Ti₅V(PO₄)₆ (space group P1, triclinic)
functional: r2SCAN+U
average QTAIM charge of Ti: 2.15 e
average QTAIM charge of V: 2.07 e
average QTAIM charge of P: 3.90 e
average QTAIM charge of O: -1.51 e

Sc12Co5Sb (space group Immm)
functional: r2SCAN meta-GGA
average QTAIM charge of Co: -2.24 e
average QTAIM charge of Sb: -2.17 e

CaIrF6 (space group C2/m)
functional: r2SCAN meta-GGA
average QTAIM charge of Ca: 1.72 e
average QTAIM charge of Ir: 2.23 e
average QTAIM charge of F: -0.66 e

Ti₂RhGa₂ (space group P4/mbm, tetragonal)
functional: r2SCAN meta-GGA
average QTAIM charge of Ti: 1.35 e
average QTAIM charge of Rh: -1.16 e
average QTAIM charge of Ga: -0.77 e